DFT results

Formula & Symmetry & Method & Cell volume V [Å³] & Number of atoms in the cell & Volume per atom [Å³] \\
\hline
KZnP & P63/mmc & DFT (r2SCAN) & 144.9 & 6 & 24.15 \\